TiVB₂ (space group Amm2, orthorhombic) was studied in r²SCAN, where its mean Bader basin volume (Ti) equals 8.8 Å³, its mean Bader basin volume (V) equals 10.0 Å³ and its mean Bader basin volume (B) equals 10.0 Å³. Ba₂Au₃In₄Ge (space group P4̄m2, tetragonal) was studied in r²SCAN, where its mean Bader basin volume (Ba) equals 27.7 Å³, its mean Bader basin volume (Au) equals 29.9 Å³, its mean Bader basin volume (In) equals 23.2 Å³ and its mean Bader basin volume (Ge) equals 25.9 Å³. Within r2SCAN+rVV10, PtSn₅Se₄ (space group I4/mmm, tetragonal) is found to have a mean Bader basin volume (Pt) of 27.0 Å³, a mean Bader basin volume (Sn) of 21.7 Å³ and a mean Bader basin volume (Se) of 28.1 Å³. Sr₄Pd₃Si (space group Pmm2, orthorhombic) was studied in r²SCAN, where its mean Bader basin volume (Sr) equals 21.9 Å³, its mean Bader basin volume (Pd) equals 35.3 Å³ and its mean Bader basin volume (Si) equals 32.9 Å³. Within r²SCAN, CrW₃O₁₂ (space group P1, triclinic) is found to have a mean Bader basin volume (Cr) of 6.3 Å³, a mean Bader basin volume (W) of 9.1 Å³ and a mean Bader basin volume (O) of 14.2 Å³. Ca₃Ag₁₁ (space group Immm, orthorhombic) was studied in r²SCAN, where its mean Bader basin volume (Ca) equals 15.0 Å³ and its mean Bader basin volume (Ag) equals 23.1 Å³. AlTa₇N₈ (space group Fm3̄m, cubic) was studied in r²SCAN, where its mean Bader basin volume (Al) equals 3.2 Å³, its mean Bader basin volume (Ta) equals 11.1 Å³ and its mean Bader basin volume (N) equals 10.6 Å³. Within r²SCAN, TaW₃Mo₈ (space group Cmmm, orthorhombic) is found to have a mean Bader basin volume (Ta) of 14.9 Å³, a mean Bader basin volume (W) of 16.5 Å³ and a mean Bader basin volume (Mo) of 15.8 Å³.